Calculations on K₂PdSe₂ [Immm, #71] with optB88-vdW yield a cell volume V of 271.4 Å³ and a number of atoms in the cell of 10.